First-principles data

- LiPd2S3 (space group R-3m): r2SCAN+rVV10 hole effective mass in the ab plane 1.9 m_0, m*_h,∥c 0.49 m_0